Calculated properties

According to PBEsol, quasi-harmonic to first order, ordered Ba$_{0.5}$Sr$_{0.5}$F$_2$ (space group P4/mmm, No. 123) has an α$_L$ (directional mean, 300 K, PBEsol) of 20.7 ppm/K, a GGA-PBEsol mean Grüneisen coefficient at 300 K of 1.84 and a thermal pressure coefficient αK_T at 300 K (PBEsol) of 3.98 MPa/K.